rhombohedral TbHI2 (space group R3m)
functional: PBEsol, with the gap widened to HSE06's
remark: 4f levels left out
high-frequency dielectric constant with the band gap corrected to the HSE06 value: 4.7
static dielectric constant ε0 with a scissor correction to the HSE06 gap: 7.1